Calculated properties

- Sn5Se7 in C2/m: r²SCAN unit cell volume 664.3 Å³, number of atoms in the cell 24
- Cs2MgCdAs2 in P-4m2: BEEF-vdW unit cell volume 200.6 Å³, number of formula units Z 1
- Sr2AsI in R-3m: GGA-PBEsol unit cell volume (hexagonal axes) 415.6 Å³, number of formula units Z 3
- Cu2Ti5S10 in P-1: r²SCAN unit cell volume (Z = 1) 295.3 Å³
- Hf3InB4 in P-6m2: r²SCAN unit cell volume 103.0 Å³, number of atoms in the cell 8, volume per atom 12.87 Å³
- Ti6MoAl5 in Cmmm: EAM (force field) unit cell volume (Z = 2) 426.7 Å³, volume per atom 17.78 Å³
- AlIn2N3 in P-3m1: LAK unit cell volume (Z = 1) 68.34 Å³
- W2TeS3 in Pm: r2SCAN+rVV10 unit cell volume 120.6 Å³, number of formula units Z 1
- Cu2InGaSe4 in I-4: DFT-LDA unit cell volume 362.7 Å³, number of formula units Z 2, volume per atom 22.67 Å³
- Zr2Al3Ga in Fmmm: MACE-MPA-0 (machine-learned potential) unit cell volume 845.3 Å³, number of formula units Z 8
- AlBP2 in P3m1: r²SCAN unit cell volume 63.82 Å³, number of formula units Z 1
- RbKBaSnI6 in R3: AM05 unit cell volume (hexagonal axes) 1506 Å³, number of formula units Z 3
- NbTa3O8 in P2/m: GGA-PBE unit cell volume (12 atoms) 144.2 Å³
- Rb2HfO2(O2) in C2/c: r²SCAN unit cell volume (28 atoms) 501.5 Å³
- RbB3C5 in Amm2: GGA-PBE unit cell volume 278.8 Å³, number of atoms in the cell 18, volume per atom 15.49 Å³
- L12 Ni3Fe in Pm-3m: GGA-PBEsol unit cell volume (4 atoms) 42.45 Å³, volume per atom 10.61 Å³